Calculated properties

- Cs2GeSeTe (P2_1/m, monoclinic): PBEsol unit cell volume 419.6 Å³, number of formula units Z 2
- Cu3Sn (I4/mmm, tetragonal): PBEsol unit cell volume (8 atoms) 110.3 Å³
- NiPt (P-6m2, hexagonal): MEAM (force field) unit cell volume (2 atoms) 26.45 Å³
- BeCo2O4 (Pnma): r2SCAN+U+rVV10 unit cell volume 225.7 Å³, number of atoms in the cell 28
- C18H12ClN3O3 (P-1, triclinic): rVV10 (remark: doubtful: the cell isn't fully relaxed) unit cell volume (74 atoms) 732.5 Å³
- BaCuSi (P-6m2, hexagonal): PBEsol unit cell volume (3 atoms) 72.34 Å³, volume per atom 24.11 Å³
- CuO (P4_2/mmc, tetragonal): HSE06 unit cell volume (4 atoms) 43.55 Å³
- CaPt2Zr2 (I4/mmm, tetragonal): HSE06 unit cell volume 229.8 Å³, number of atoms in the cell 10